First-principles data

| Crystal | Symmetry | Method | Theoretical onset above band gap [eV] | Onset of direct absorption at 10 per μm [eV] | Direct absorption at 589 nm [per μm] | Efficiency of an ideal solar cell 0.5 μm thick by direct absorption [%] |
|---|---|---|---|---|---|---|
| Ba2SnTe2Se2 | P21/m | r2SCAN+rVV10 shifted to the HSE06 gap | 0.30 | 2.50 | 1.3 | 20.7 |
| Ba2Se3S | P1 | r2SCAN+rVV10 shifted to the HSE06 gap | 0.39 | 2.28 | 1.1 | 16.4 |
| OsRbCsF6 | #149 | r2SCAN shifted to the HSE06 gap | 4.45 | 7.06 | 0.00 | 0.9 |
| PuOSe | #129 | r2SCAN shifted to the HSE06 gap | 0.23 | 0.76 | 35 | 7.4 |